DFT results

Compound, Symmetry, Functional, Result
PbZnO2, "Pmn2_1, No. 31", r2SCAN+rVV10, Pb 6s electron count per atom (filled states) 1.7; centre of gravity of the occupied Pb 6s states with respect to the top of the valence band -5.87 eV; Pb 6p electron count per atom (filled states) 1.2; centre of gravity of the occupied Pb 6p states with respect to the top of the valence band -2.63 eV; Zn 3d electron count per atom (filled states) 9.9; centre of gravity of the occupied Zn 3d states with respect to the top of the valence band -4.73 eV
Na3MnNp2N6, "C2/m, No. 12", r²SCAN, Mn 3d electron count per atom (filled states) 5.1; centre of gravity of the occupied Mn 3d states with respect to the top of the valence band -2.88 eV; Np 6d electron count per atom (filled states) 1.9; centre of gravity of the occupied Np 6d states with respect to the top of the valence band -3.56 eV; Np 5f electron count per atom (filled states) 3.8; centre of gravity of the occupied Np 5f states with respect to the top of the valence band -1.47 eV
Y6PtTe5, C2/m, r2SCAN+rVV10, Te 5p electron count per atom (filled states) 4.6; centroid of the occupied Te 5p PDOS (EF = 0) -4.03 eV
As3P, "Pmm2, No. 25", r²SCAN, As 4s electron count per atom (filled states) 1.8; centroid of the occupied As 4s PDOS (EF = 0) -11.17 eV; As 4p electron count per atom (filled states) 3.2; centroid of the occupied As 4p PDOS (EF = 0) -4.31 eV; P 3p electron count per atom (filled states) 3.3; centroid of the occupied P 3p PDOS (EF = 0) -4.13 eV
LaCo3Ni2, P6/mmm, r²SCAN, Ni 3d electron count per atom (filled states) 8.8; centroid of the occupied Ni 3d PDOS (EF = 0) -1.79 eV
Au2ZnAl, P4mm, r²SCAN, Au 5d electron count per atom (filled states) 9.7; centroid of the occupied Au 5d PDOS (EF = 0) -5.22 eV; Zn 3d electron count per atom (filled states) 10; centroid of the occupied Zn 3d PDOS (EF = 0) -7.59 eV; Al 3p electron count per atom (filled states) 2.5; centroid of the occupied Al 3p PDOS (EF = 0) -4.36 eV
HfNbRh6, "P4/mmm, No. 123", r²SCAN, Hf 5d electron count per atom (filled states) 2.9; centroid of the occupied Hf 5d PDOS (EF = 0) -3.01 eV; Nb 4d electron count per atom (filled states) 4.0; centroid of the occupied Nb 4d PDOS (EF = 0) -3.09 eV; Rh 4d electron count per atom (filled states) 8.2; centroid of the occupied Rh 4d PDOS (EF = 0) -2.82 eV
Na3LaU2N6, "C2/m, No. 12", r²SCAN, La 5d electron count per atom (filled states) 1.5; centre of gravity of the occupied La 5d states with respect to the top of the valence band -2.32 eV; La 4f electron count per atom (filled states) 0.3; centre of gravity of the occupied La 4f states with respect to the top of the valence band -1.45 eV; U 6d electron count per atom (filled states) 2.0; centre of gravity of the occupied U 6d states with respect to the top of the valence band -3.06 eV
UPdPt6, "P4/mmm, No. 123", r²SCAN, U 6d electron count per atom (filled states) 3.2; centroid of the occupied U 6d PDOS (EF = 0) -4.28 eV; U 5f electron count per atom (filled states) 2.8; centroid of the occupied U 5f PDOS (EF = 0) -1.78 eV; Pd 4d electron count per atom (filled states) 9.3; centroid of the occupied Pd 4d PDOS (EF = 0) -2.36 eV
Ti2FeNiPt2Ga2, "P-4m2, No. 115", r²SCAN, Ti 3d electron count per atom (filled states) 2.9; centroid of the occupied Ti 3d PDOS (EF = 0) -2.69 eV; Fe 3d electron count per atom (filled states) 6.9; centroid of the occupied Fe 3d PDOS (EF = 0) -2.03 eV; Ni 3d electron count per atom (filled states) 8.9; centroid of the occupied Ni 3d PDOS (EF = 0) -1.90 eV
Mg3Ag2In3, R32, r²SCAN, Ag 4d electron count per atom (filled states) 9.8; centroid of the occupied Ag 4d PDOS (EF = 0) -5.43 eV; In 5s electron count per atom (filled states) 1.5; centroid of the occupied In 5s PDOS (EF = 0) -5.66 eV; In 5p electron count per atom (filled states) 2.9; centroid of the occupied In 5p PDOS (EF = 0) -3.06 eV
ordered In1.5Ga3.5Sn, "P2/m, No. 10", r²SCAN, Ga 4p electron count per atom (filled states) 1.9; centroid of the occupied Ga 4p PDOS (EF = 0) -3.74 eV; Sn 5s electron count per atom (filled states) 1.4; centroid of the occupied Sn 5s PDOS (EF = 0) -6.68 eV; Sn 5p electron count per atom (filled states) 2.3; centroid of the occupied Sn 5p PDOS (EF = 0) -3.17 eV
BaSiP2, I-42d, r2SCAN+rVV10, Ba 5p electron count per atom (filled states) 6.0; centre of gravity of the occupied Ba 5p states with respect to the top of the valence band -13.41 eV; Si 3p electron count per atom (filled states) 2.5; P 3p electron count per atom (filled states) 4.2; centre of gravity of the occupied P 3p states with respect to the top of the valence band -2.57 eV
Rb2NaAlH6, "Fm-3m, No. 225", r²SCAN, Rb 4p electron count per atom (filled states) 6.0; centre of gravity of the occupied Rb 4p states with respect to the top of the valence band -10.19 eV; Al 3p electron count per atom (filled states) 2.1; centre of gravity of the occupied Al 3p states with respect to the top of the valence band -2.38 eV; H 1s electron count per atom (filled states) 1.4; centre of gravity of the occupied H 1s states with respect to the top of the valence band -1.80 eV
Fe14GaGe, Cmmm, r²SCAN, Ge 4s electron count per atom (filled states) 1.5; centroid of the occupied Ge 4s PDOS (EF = 0) -9.86 eV; Ge 4p electron count per atom (filled states) 3.3; centroid of the occupied Ge 4p PDOS (EF = 0) -4.58 eV
VMoAs4, Cm, r²SCAN, As 4p electron count per atom (filled states) 3.4; centroid of the occupied As 4p PDOS (EF = 0) -4.05 eV